r2SCAN predicts that Ti2Fe2Ir2GaAl in #115 has an energy of formation of -0.7 eV/atom.